compound & space group & functional & result \\
\hline
Ba2InGaO5 & Imma & r²SCAN & shear modulus G 53.8 GPa; Young modulus 139 GPa; Poisson's coefficient ν 0.29; density 6.33 g/cc; bulk modulus 110 GPa; elastic anisotropy (universal index) 0.15 \\
CaGaP & Pnma, orthorhombic & r2SCAN+rVV10 & shear modulus G 39 GPa; Young modulus 95 GPa \\
Ba2Hf7O16 & R-3, rhombohedral & r²SCAN & shear modulus G 90.2 GPa; Young modulus 235 GPa; Poisson's coefficient ν 0.30; density 9.14 g/cc; bulk modulus 196 GPa; elastic anisotropy (universal index) 0.27 \\
TiWN2 & P4/mmm & r²SCAN & shear modulus G 129 GPa; Young modulus 343 GPa \\
Sr2ZnPN & P21/m & r²SCAN & shear modulus G 36.7 GPa; Young modulus 91.4 GPa; Poisson's coefficient ν 0.25; density 4.37 g/cc; bulk modulus 58.9 GPa; elastic anisotropy (universal index) 0.29 \\
Mn3Ni20P6 & Fm-3m, cubic & r²SCAN & shear modulus G 71.6 GPa; Young modulus 192 GPa; Poisson's coefficient ν 0.34; density 7.70 g/cc; bulk modulus 199 GPa; elastic anisotropy (universal index) 0.01 \\
Ca2IrInC & P4/mmm, tetragonal & r²SCAN & shear modulus G 46.5 GPa; Young modulus 117 GPa; Poisson's coefficient ν 0.26; density 6.49 g/cc; bulk modulus 71.8 GPa; elastic anisotropy (universal index) 4.9 \\
Cs2CaCe2Se6 & C2/m, monoclinic & r2SCAN+rVV10 & shear modulus G 14.6 GPa; Young modulus 37.4 GPa; Poisson's coefficient ν 0.28; density 4.48 g/cc; bulk modulus 28.1 GPa; elastic anisotropy (universal index) 0.87 \\
Zr6AuAl & P4/mmm, tetragonal & r²SCAN & shear modulus G 44.0 GPa; Young modulus 116 GPa; Poisson's coefficient ν 0.32; density 7.66 g/cc; bulk modulus 109 GPa; elastic anisotropy (universal index) 0.29 \\
Zr4InAlC2 & P-6m2 & r²SCAN & shear modulus G 93.4 GPa; Young modulus 226 GPa; Poisson's coefficient ν 0.21; density 6.16 g/cc; bulk modulus 129 GPa; elastic anisotropy (universal index) 0.04 \\
EuZnAsF & P4/nmm, tetragonal & r²SCAN & shear modulus G 34.5 GPa; Young modulus 87.3 GPa; Poisson's coefficient ν 0.26; density 6.95 g/cc; bulk modulus 60.9 GPa; elastic anisotropy (universal index) 0.36 \\
GaZrMoO6 & P4_2nm, tetragonal & r2SCAN+U & shear modulus G 100 GPa; Young modulus 261 GPa; Poisson's coefficient ν 0.31; density 5.75 g/cc; bulk modulus 222 GPa; elastic anisotropy (universal index) 0.98 \\
MgHgS2 & P-4m2, tetragonal & r²SCAN & shear modulus G 17 GPa; Young modulus 47 GPa \\
Ba3Mo2O2(PO4)4 & P-1, triclinic & r2SCAN+U & shear modulus G 29.7 GPa; Young modulus 74.1 GPa; Poisson's coefficient ν 0.25; density 4.29 g/cc; bulk modulus 47.0 GPa; elastic anisotropy (universal index) 0.77 \\
Sr4GaSi3 & Pmm2, orthorhombic & GGA-PBEsol & shear modulus G 30 GPa; Young modulus 74 GPa \\
Sc3Se2S2 & C2/m, monoclinic & GGA-PBEsol & shear modulus G 47 GPa; Young modulus 114 GPa \\